Simulation summary

Task: estimate the PET-OMAD-S (machine-learned potential) result for Ag₂InMg (Fm3̄m, No. 225).
Answer: conventional cell volume 293.4 Å³ and number of formula units Z 4

Q: What does LDA give for AgAl₄Co₂Ir (R3̄m, No. 166)?
A: The conventional cell volume (hexagonal axes) is 302.8 Å³ and the number of atoms in the cell is 24.

Q: What does HSE06 give for F₈FeSb₂ (C2/m, No. 12)?
A: The volume of the unit cell (Z = 2) is 347.1 Å³ and the volume per atom is 15.78 Å³.

Task: estimate the r2SCAN result for InNi₂Zn (Fm3̄m, No. 225).
Answer: unit cell volume 214.1 Å³ and number of formula units Z 4

Q: What does PBEsol give for FeMn₄N₂Si₂V (I422, No. 97) (remark: doubtful)?
A: The conventional cell volume is 204.6 Å³ and the number of formula units Z is 2.

Q: What does r2SCAN+SOC give for CuGaRh₂ (Fm3̄m, No. 225)?
A: The unit cell volume is 209.1 Å³ and the number of formula units Z is 4.

Task: estimate the r2SCAN+U result for Fe₂LiO₆P (C222, No. 21).
Answer: unit cell volume (20 atoms) 196.0 Å³

Q: What does BEEF-vdW give for Al₂As₆BGa₃ (P3m1, No. 156)?
A: The volume of the unit cell is 268.4 Å³ and the number of atoms in the cell is 12.

Task: estimate the PBE result for W2Be3B (P63/mmc).
Answer: cell volume 119.5 Å³, number of formula units Z 2 and volume per atom 9.960 Å³

Q: What does r2SCAN give for Nb3VB4 (Cm)?
A: The volume of the unit cell is 173.8 Å³, the number of atoms in the cell is 16 and the volume per atom is 10.86 Å³.

Q: What does r2SCAN give for Co₂P₂Zr (Fmmm, No. 69)?
A: The unit-cell volume (20 atoms) is 252.9 Å³.

Task: estimate the r2SCAN+rVV10 result for Ag₂AuFrS₂ (C2/m, No. 12).
Answer: cell volume (Z = 2) 349.2 Å³

Task: estimate the LDA result for Ge₃Lu (Cmcm, No. 63).
Answer: unit cell volume (Z = 4) 295.0 Å³

Task: estimate the WC result for HNaPRb (P3m1, No. 156).
Answer: cell volume V (Z = 1) 96.47 Å³ and volume per atom 24.12 Å³

Q: What does r2SCAN give for AgI (F4̄3m, No. 216)?
A: The unit cell volume is 284.4 Å³ and the number of atoms in the cell is 8.

Task: estimate the PBEsol result for AlLa₂NiO₆ (P4/mmm, No. 123).
Answer: volume of the unit cell (Z = 1) 107.8 Å³

Q: What does rev-vdW-DF2 give for Bi₂GeTe₄ (R3̄m, No. 166)?
A: The volume of the conventional unit cell (hexagonal axes) is 682.0 Å³ and the number of atoms in the cell is 21.

Task: estimate the r2SCAN+rVV10 result for Al₂NY₆ (Fm3̄m, No. 225).
Answer: cell volume (Z = 4) 876.6 Å³

Task: estimate the Vashishta (force field) result for orthorhombic tridymite (O₂Si) (C222₁, No. 20).
Answer: unit cell volume 344.9 Å³ and number of atoms in the cell 24

Task: estimate the r2SCAN result for inverse perovskite Ba₃OPb.
Answer: conventional cell volume (5 atoms) 165.1 Å³

Q: What does r2SCAN give for O₅Rb₄W (I4, No. 79)?
A: The unit cell volume (20 atoms) is 402.1 Å³ and the volume per atom is 20.10 Å³.

Q: What does rev-vdW-DF2 give for SbBN2 (Cmm2)?
A: The volume of the unit cell is 101.9 Å³ and the number of atoms in the cell is 8.

Task: estimate the r2SCAN result for B2 AlCo (Pm3̄m, No. 221).
Answer: unit-cell volume (2 atoms) 22.65 Å³

Task: estimate the r2SCAN+rVV10 result for TiW4 (I4/m).
Answer: unit cell volume (10 atoms) 157.2 Å³ and volume per atom 15.72 Å³